DFT results

Ga$_{2}$Li$_{6}$Mg (R$\bar{3}$m) by r²SCAN -> total magnetic moment per atom 0.00 Bohr magnetons per atom
O$_{5}$Sr$_{2}$Y$_{2}$ (P2$_{1}$/m) by r²SCAN -> total magnetic moment per atom 0.00 Bohr magnetons per atom
Ba$_{3}$F$_{9}$Fe (Pnma) by r2SCAN+U -> total magnetic moment per atom 0.38 Bohr magnetons per atom
Be$_{5}$CN$_{2}$ (I$\bar{4}$m2) by HSE06 -> total magnetic moment per atom 0.00 Bohr magnetons per atom
Al$_{8}$Fe$_{4}$Gd (I4/mmm) by r²SCAN -> total magnetic moment per atom 0.00 Bohr magnetons per atom
Cl$_{8}$NpPb$_{2}$Tl (Pmmm) by r2SCAN+rVV10 -> total magnetic moment per atom 0.33 Bohr magnetons per atom
MnNi3Ga2 (P-3m1), +1.5% biaxial strain in the (0001) plane, other dimensions held by PBEsol -> total magnetic moment per atom 0.65 Bohr magnetons per atom
K2UPuO6 (Fm-3m) by r2SCAN+U -> total magnetic moment per atom 0.40 Bohr magnetons per atom
Cl$_{6}$K$_{2}$PbV (P$\bar{1}$) by r2SCAN+U+rVV10 -> total magnetic moment per atom 0.00 Bohr magnetons per atom
NpCuSbO (P4/nmm) by LDA -> total magnetic moment per atom 0.81 Bohr magnetons per atom
Zn<sub>2</sub>UGe<sub>2</sub> (I4/mmm) by PBEsol -> total magnetic moment per atom 0.46 Bohr magnetons per atom
Hf$_{2}$Mn$_{3}$Mo (R$\bar{3}$m) by r²SCAN -> total magnetic moment per atom 0.65 Bohr magnetons per atom